DFT-r2SCAN predicts that CoIn$_3$ [P4$_2$/mnm, tetragonal] has an absorption of a small sphere in water (400 to 700 nm) of 6.3 μm²/μm³ and an absorption of a small sphere in water (700 to 1350 nm) of 3.7 μm²/μm³.
DFT-r2SCAN gives Ca2Pd5InAl2 [P4/mbm] an absorption of a small sphere in water (400 to 700 nm) of 30 μm²/μm³ and an absorption of a small sphere in water (700 to 1350 nm) of 4.1 μm²/μm³.
r2SCAN+rVV10 gives ikunolite (Bi$_4$S$_3$) an absorption of a small sphere in water (400 to 700 nm) of 7.1 μm²/μm³ and an absorption of a small sphere in water (700 to 1350 nm) of 4.6 μm²/μm³.
DFT-r2SCAN gives BaMg$_4$Ga [Pmma, orthorhombic] an absorption of a small sphere in water (400 to 700 nm) of 12 μm²/μm³ and an absorption of a small sphere in water (700 to 1350 nm) of 3.6 μm²/μm³.